DFT results

Task: estimate the r2SCAN+U result for FeAcO₃ [Pm3̄m].
Answer: formation enthalpy -2.84 eV per atom

Task: estimate the PBEsol result for ordered FeTe₀.₇₅Se₀.₂₅S [Cm].
Answer: formation enthalpy -0.37 eV per atom

Task: estimate the r2SCAN+U+rVV10 result for MnNaCsBr₄ [P2₁/m].
Answer: formation enthalpy -1.61 eV per atom

Q: What does MACE-MPA-0+D3(BJ) (machine-learned potential) give for ordered K₀.₅Na₀.₅AuTe [Amm2] (remark: doubtful: it relaxed to a cell whose proportions differ from the given one's by over 8%)?
A: The formation enthalpy is -0.50 eV per atom.

Q: What does HSE06 give for CdZnCuMgSe₄ [I4̄]?
A: The formation enthalpy is -0.71 eV per atom.

Q: What does r2SCAN give for Pd₃ZrSi₃ [Cmcm]?
A: The formation enthalpy is -0.73 eV per atom.

Q: What does r2SCAN give for CdTiN2 [Pna21]?
A: The formation enthalpy is -0.90 eV per atom.

Task: estimate the r2SCAN result for Tb₃PmS₆ [P2₁/m].
Answer: formation enthalpy -2.41 eV per atom